Simulation summary

Q: What does DFT-r2SCAN give for the NiRu2Ga3 (110) surface in Cmmm, orthorhombic (Ni termination above Ga)?
A: The workfunction is 4.3 eV.

Task: estimate the r2SCAN+SOC result for the Pt3In8Ga (111) surface in Pm-3m, cubic (11.1 Å film).
Answer: workfunction 4.2 eV

Q: What does DFT-r2SCAN give for the TaNb5Sb2 (101) surface in P-4m2, tetragonal (2 Sb termination above 2 Nb)?
A: The workfunction is 4.4 eV.

Q: What does rev-vdW-DF2 give for the RuCuAl2 (110) surface in Fm-3m, cubic (10.5 Å film)?
A: The workfunction is 4.9 eV.

Task: estimate the DFT-r2SCAN result for the (211) surface of HfPdGa2 in Pnma.
Answer: workfunction 4.4 eV

Q: What does DFT-HSE06 give for the Sc4Pd5Ag (110) surface in P4/mmm, tetragonal (7.0 Å film)?
A: The workfunction is 3.8 eV.

Task: estimate the DFT-r2SCAN result for the ErPtSi (301) surface in Pnma, orthorhombic.
Answer: workfunction 3.8 eV

Q: What does DFT-r2SCAN give for the Y2Zr3Zn2 (0001) surface in R3m, rhombohedral (Zn termination above Y)?
A: The workfunction is 3.7 eV.

Q: What does DFT-PBEsol give for the WMo2Ge6 (001) surface in Fmmm, orthorhombic (14.0 Å film)?
A: The workfunction is 4.3 eV.

Q: What does DFT-r2SCAN give for the Fe6Si2B (10-11) surface in P-62m, hexagonal?
A: The workfunction is 4.1 eV.

Task: estimate the DFT-PBEsol result for the Ca4In2O (110) surface in I4_1/amd, tetragonal (8.6 Å film).
Answer: workfunction 2.9 eV

Q: What does DFT-r2SCAN give for the Li2CuIn2 (01-15) surface in R-3m, rhombohedral?
A: The workfunction is 4.0 eV.

Q: What does DFT-r2SCAN give for the Mn2Fe5 (-111) surface in P-1, triclinic?
A: The workfunction is 4.0 eV.